Simulation summary

Compound  Symmetry  Theory  Result
AlInSbBi  Pmm2  DFT-LDA  cell volume V (4 atoms) 130.6 Å³; volume per atom 32.65 Å³
Hf4S4TeSe3  Cm  PBE+D3(BJ)  conventional cell volume 574.8 Å³; number of formula units Z 2; volume per atom 23.95 Å³